Calculated properties

compound  symmetry  method  result
Zn3AgTl4F12  Im-3m  DFT-r2SCAN  energy above the convex hull 32 meV per atom; crystal binding energy relative to isolated atoms 3.46 eV per atom; theoretical density 7.62 g/cm³; energy of formation including the spin-orbit interaction -2.110 eV per atom
In5Bi3O12  Ia-3d  DFT-r2SCAN  energy above the convex hull 118 meV per atom; crystal binding energy relative to isolated atoms 4.17 eV per atom; theoretical density 7.97 g/cm³; energy of formation including the spin-orbit interaction -1.441 eV per atom
PdSeI2  P-1  r2SCAN+rVV10  energy above the convex hull 16 meV per atom; crystal binding energy relative to isolated atoms 2.73 eV per atom; theoretical density 6.05 g/cm³; energy of formation including the spin-orbit interaction -0.207 eV per atom
InCdCsCl6  P312  r2SCAN+rVV10  energy above the convex hull 31 meV per atom; crystal binding energy relative to isolated atoms 3.07 eV per atom; theoretical density 3.20 g/cm³